DFT results

compound & symmetry & method & average net Bader charge per Y atom [e] & average net Bader charge per Ni atom [e] & average net Bader charge per Ir atom [e] & average net Bader charge per Si atom [e] \\
\hline
Y2Ni3IrSi4 & No. 115 & DFT-r2SCAN & 1.74 & -0.81 & -1.95 & 0.22 \\